DFT results

WMoSe4 (P-3m1); GFN1-xTB (tight binding) (remark: doubtful: it relaxed to a cell whose proportions differ from the given one's by over 8%); volume of the unit cell (12 atoms) 231.9 Å³
BaPd$_2$InSb (P4/nmm, #129); DFT (r2SCAN); unit-cell volume 245.0 Å³; number of atoms in the cell 10; volume per atom 24.50 Å³
Hf$_2$SnN MAX phase (P6$_3$/mmc, #194); DFT (r2SCAN); unit cell volume (Z = 2) 132.9 Å³
Pt$_2$SSe$_3$ (P-1, #2); vdW-DF-cx; volume of the conventional unit cell 246.6 Å³; number of atoms in the cell 12
FeCuZn (P4/nmm); DFT (r2SCAN); volume of the conventional unit cell 73.74 Å³; number of formula units Z 2
Al$_5$BAs$_6$ (P3m1, #156); DFT (r2SCAN); volume of the unit cell 257.2 Å³; number of formula units Z 1
Ni(HNO$_3$)(NO$_3$)$_2$ (Cc, #9); r2SCAN+U+rVV10; volume of the unit cell 1290 Å³; number of formula units Z 8
BP$_4$S$_3$Br$_3$ (P2$_1$/m, #11); r2SCAN+D4; cell volume V 563.2 Å³; number of atoms in the cell 22
Hg$_4$SSe$_2$Te (Pmm2, #25); PET-OMAD-S (machine-learned potential); unit cell volume 233.7 Å³; number of formula units Z 1; volume per atom 29.22 Å³
PdSeS (Pca21); DFT (PBEsol) (remark: doubtful: it relaxed to a cell whose proportions differ from the given one's by over 8%); volume of the unit cell 240.3 Å³; number of formula units Z 4
Mo$_2$CuRh (I4/mmm, #139); r2SCAN+rVV10; volume of the conventional unit cell 111.5 Å³; number of formula units Z 2
W2HfMoS4Se4 (Pm); GFN1-xTB (tight binding) (remark: doubtful: it relaxed to a cell whose proportions differ from the given one's by over 8%); unit cell volume (12 atoms) 227.4 Å³
zincblende SiGe; DFT (PBEsol); unit cell volume 171.9 Å³; number of formula units Z 4
B33 ZrNi (Cmcm, #63); AM05; volume of the conventional unit cell (Z = 4) 129.2 Å³
Rb3Mg2Br7 (Cmmm); r2SCAN+rVV10; unit cell volume (Z = 2) 743.8 Å³
Sr$_3$CrN$_3$ (P6$_3$/m, #176); DFT (PBE); unit cell volume 277.7 Å³; number of formula units Z 2
Ag2ZnSiS4 (Pc); r2SCAN+rVV10; cell volume V (16 atoms) 328.6 Å³
Zr$_2$GaB (R-3m, #166); r2SCAN+SOC; unit-cell volume (hexagonal axes, 12 atoms) 212.5 Å³
Al$_2$CO (P-4m2, #115); DFT (PBEsol); volume of the conventional unit cell 44.54 Å³; number of atoms in the cell 4; volume per atom 11.14 Å³
LiGaSnSe4 (I-4); r2SCAN+rVV10; unit cell volume (14 atoms) 363.0 Å³
V$_3$Sb$_2$ (R-3m, #166); DFT (PBEsol); cell volume V (hexagonal axes, Z = 6) 519.3 Å³; volume per atom 17.31 Å³
Sc$_2$S (P6$_3$mc, #186); SevenNet-l3i5 (machine-learned potential); volume of the unit cell (Z = 2) 125.5 Å³
RuIr3 (I4/mmm); PET-MAD-S 1.6 (machine-learned potential); volume of the conventional unit cell 112.7 Å³; number of formula units Z 2; volume per atom 14.09 Å³
Zr$_2$PN (P6$_3$/mmc, #194); r2SCAN+rVV10; cell volume V 120.7 Å³; number of atoms in the cell 8; volume per atom 15.09 Å³
RbBaLaTi$_3$O$_9$ (Cm, #8); DFT (r2SCAN); conventional cell volume (Z = 4) 754.2 Å³; volume per atom 12.57 Å³
ZnCd$_3$O$_4$ (P-43m, #215); SevenNet-l3i5 (machine-learned potential); unit-cell volume 126.6 Å³; number of atoms in the cell 8
CsCl-type MnRh; PET-OMat-S (machine-learned potential); volume of the unit cell (Z = 1) 27.80 Å³
InGa3P4 (P3m1); PET-OMat-S (machine-learned potential); cell volume V 177.9 Å³; number of formula units Z 1
Sr$_2$InRhO$_5$ (Cmc2$_1$, #36); DFT (r2SCAN); cell volume V 500.8 Å³; number of atoms in the cell 36
BaZn(BO$_3$)F (P-6, #174); DFT (r2SCAN); cell volume V (Z = 1) 95.27 Å³
cubic ZrC; DFT (PBEsol); volume of the unit cell (Z = 4) 101.8 Å³
MnFe3Co4 (Im-3m); DFT (r2SCAN); unit cell volume 184.0 Å³; number of formula units Z 2